First-principles data

Crystal  Space group  Method  Remark  Result
WMo₃S₈  Imm2  PET-OMat-S+D3(BJ) (machine-learned potential)  -  volume of the unit cell 420.7 Å³; number of atoms in the cell 24; volume per atom 17.53 Å³
Mn₂Fe₃Pt₂Ni  Pmm2  DFT-PBEsol  not the ground state  unit cell volume 100.4 Å³; number of atoms in the cell 8; volume per atom 12.55 Å³
LaRu₄Sb₁₂  Im3̄  MS2  -  conventional cell volume (Z = 2) 803.1 Å³; volume per atom 23.62 Å³
Cs2KAlCl6  Fm-3m  DFT-r2SCAN  -  unit cell volume (40 atoms) 1206 Å³; volume per atom 30.15 Å³
InBN2  P-4m2  DFT-PBEsol  -  unit cell volume 39.50 Å³; number of formula units Z 1
HfMoSe₃Te  P3m1  vdW-DF2  -  cell volume 164.6 Å³; number of formula units Z 1
SnS  Pmn2₁  HSE06+D3  -  cell volume 98.72 Å³; number of atoms in the cell 4
MgCdTe₂  Cm  PET-MAD-S 1.6 (machine-learned potential)  -  cell volume 550.4 Å³; number of formula units Z 4; volume per atom 34.40 Å³